When Co3Ga4Mn (space group P4/mmm, no. 123) is calculated with DFT (r2SCAN), the volume of the conventional unit cell (8 atoms) is 97.52 Å³.
When VCoGe (space group F-43m) is calculated with PET-OMAD-S (machine-learned potential), the cell volume V (12 atoms) is 161.6 Å³ and the volume per atom is 13.47 Å³.
When Al2Ru3Ta (space group Cmmm, no. 65) is calculated with DFT (r2SCAN), the unit cell volume is 169.4 Å³, the number of atoms in the cell is 12 and the volume per atom is 14.12 Å³.
When HfSe3Ti (space group R3m, no. 160) is calculated with r2SCAN+rVV10, the unit cell volume (hexagonal axes) is 331.5 Å³ and the number of atoms in the cell is 15.